First-principles data

| crystal | symmetry | method | remark | result |
|---|---|---|---|---|
| AlInZnO4 | #160 | PBEsol | - | softest optical mode frequency at q = 0 (negative if unstable) 92.36 1/cm; mean phonon thermal conductivity κph at a temperature of 300 K 22.99 W m⁻¹ K⁻¹; in-plane (⊥ c) lattice thermal conductivity at 300 K 26.11 W m⁻¹ K⁻¹; κL along the c axis at 300 K 16.75 W m⁻¹ K⁻¹; isotopically pure lattice thermal conductivity κ_pure at 300 K, averaged over x, y and z 23.51 W m⁻¹ K⁻¹ |
| GaMgF5 | #20 | r²SCAN+rVV10 | without LO-TO splitting | highest optical phonon frequency at Γ 627 1/cm |